## Ga2GeTe (space group I-42d), B on Ge's site
DFT-HSE06 results
(0/-) acceptor level above the valence band: 0.01 eV
(0/-) acceptor level below the conduction band: 1.12 eV

## wurtzite GaN (space group P63mc), Ba on Ga's site
DD-RSH-CAM results
remark: further charges may be stable
(+/0) donor level above the valence band: 0.90 eV
(+/0) donor level below the conduction band: 2.73 eV
(0/-) acceptor level above the valence band: 1.77 eV
(0/-) acceptor level below the conduction band: 1.86 eV

## CuScS2 (space group P3m1), Nd on Cu's site
r²SCAN with HSE06 band edges results
remark: further charges may be stable; 4f levels left out
(2+/+) double donor level above the valence band: 1.75 eV
(2+/+) double donor level below the conduction band: 0.14 eV

## ferroelectric orthorhombic HfO2, missing O atom neighboring Hf-site Ti
DFT-r2SCAN results
(2+/+) double donor level above the valence band: 2.80 eV
(+/-) transition level above the valence band: 3.46 eV
(-/2-) double acceptor level above the valence band: 4.33 eV
(2-/4-) transition level above the valence band: 4.78 eV

## BaSm2PtO5 (space group P4/mbm), missing O atom, Wyckoff site 2b, x = 0, y = 0, z = 0.5
DD-RSH-CAM results
remark: further charges may be stable; 4f levels left out
(2+/0) transition level above the valence band: 2.55 eV
(2+/0) transition level below the conduction band: 2.30 eV

## chalcopyrite CdSnAs2, H in an interstitial position
r²SCAN+rVV10 with HSE06 band edges results
(+/0) donor level above the valence band: 0.27 eV
(+/0) donor level below the conduction band: 0.00 eV

## Sr6Y2Ga4O15 (space group C2), Y-site Eu
DFT-HSE06 results
(+/0) donor level above the valence band: 0.09 eV
(+/0) donor level below the conduction band: 5.14 eV
(0/-) acceptor level above the valence band: 4.47 eV
(0/-) acceptor level below the conduction band: 0.76 eV

## NbRhGe (space group F-43m), missing Ge atom
r²SCAN with HSE06 band edges results
remark: further charges may be stable
(2+/+) double donor level above the valence band: 0.69 eV
(2+/+) double donor level below the conduction band: 0.66 eV
(+/0) donor level above the valence band: 0.84 eV
(+/0) donor level below the conduction band: 0.51 eV

## CaTiTeO6 (space group P312), missing Ca atom
r²SCAN with HSE06 band edges results
remark: further charges may be stable
(2+/2-) transition level above the valence band: 1.44 eV
(2+/2-) transition level below the conduction band: 2.85 eV

## Li8TaNb7O24 (space group R3), Ta-site W
DFT-HSE06 results
(+/0) donor level above the valence band: 4.17 eV
(+/0) donor level below the conduction band: 0.96 eV
(0/-) acceptor level above the valence band: 4.32 eV
(0/-) acceptor level below the conduction band: 0.81 eV

## Sc11Nb3O24 (space group P1), native Nb interstitial
DFT-HSE06 results
remark: further charges may be stable
(2+/+) double donor level above the valence band: 4.11 eV
(2+/+) double donor level below the conduction band: 0.69 eV

## HgCd2O3 (space group R-3m), native Hg interstitial
DFT-HSE06 results
remark: further charges may be stable
(2+/+) double donor level above the valence band: 1.24 eV
(2+/+) double donor level below the conduction band: 0.07 eV
(+/0) donor level above the valence band: 1.30 eV
(+/0) donor level below the conduction band: 0.02 eV

## 4H-SiC (space group P63mc), C-site Cl neighboring Si-site Be
DFT-r2SCAN results
(+/0) donor level above the valence band: 2.11 eV
(0/-) acceptor level above the valence band: 2.43 eV

## WOF4 (space group I4), missing O atom
r²SCAN+rVV10 with HSE06 band edges results
remark: further charges may be stable
(2+/+) double donor level above the valence band: 3.17 eV
(2+/+) double donor level below the conduction band: 3.11 eV

## SiO2 (space group C2221), N on O's site, site 4b at 0 0.15 0.25
r²SCAN with HSE06 band edges results
(+/0) donor level above the valence band: 1.34 eV
(+/0) donor level below the conduction band: 6.15 eV
(0/-) acceptor level above the valence band: 3.72 eV
(0/-) acceptor level below the conduction band: 3.77 eV

## C2H10N2O6P2Zn2 (space group P21/c), O-site S, atomic position 4e: 0.01, 0.67, 0.5
r²SCAN+rVV10 with HSE06 band edges results
(+/0) donor level above the valence band: 1.13 eV
(+/0) donor level below the conduction band: 5.97 eV
(0/2-) transition level above the valence band: 5.38 eV
(0/2-) transition level below the conduction band: 1.71 eV